Calculated properties

With HSE06, we obtain for orthorhombic TaNb2Mo3 (space group Amm2, orthorhombic) a cell volume V of 198.2 Å³ and a number of formula units Z of 2.
With rev-vdW-DF2, we obtain for KBiS2 (space group R-3m) a unit cell volume (hexagonal axes, Z = 3) of 323.4 Å³ and a volume per atom of 26.95 Å³.
Calculations on trigonal AgVTeO6 (space group P-31c, trigonal) with r2SCAN+U yield a volume of the conventional unit cell of 226.8 Å³ and a number of formula units Z of 2.
Calculations on orthorhombic PbSiGe2 (space group Pmn2_1, orthorhombic) with PBE yield a unit-cell volume of 216.1 Å³ and a number of atoms in the cell of 8.
Calculations on RbAu (space group Pm-3m) with PBE yield a unit cell volume (2 atoms) of 73.97 Å³.
With PBE, we obtain for tetragonal La5Si3 (space group I4/mcm, tetragonal) a volume of the conventional unit cell of 893.0 Å³ and a number of atoms in the cell of 32.
With PBEsol, we obtain for Ni3Pt4Cu (space group P4/mmm) a unit cell volume (8 atoms) of 103.6 Å³ and a volume per atom of 12.95 Å³.
With r²SCAN, we obtain for YTaC2 (space group R-3m) a cell volume V (hexagonal axes) of 157.8 Å³ and a number of atoms in the cell of 12.
With BEEF-vdW, we obtain for monoclinic Y6Zn4AlGa (space group C2/m, monoclinic) a volume of the conventional unit cell (24 atoms) of 555.0 Å³ and a volume per atom of 23.12 Å³.
Calculations on monoclinic NaNd2FeO6 (space group P2_1, monoclinic) with r2SCAN+U yield a cell volume V of 259.8 Å³ and a number of atoms in the cell of 20.
Calculations on Ca2PbTeO6 (space group R3) with r²SCAN yield a unit cell volume (hexagonal axes, Z = 3) of 445.5 Å³ and a volume per atom of 14.85 Å³.
With r2SCAN+D4, we obtain for monoclinic Sr2ThLi2S5 (space group C2/m, monoclinic) a cell volume V (Z = 2) of 461.0 Å³.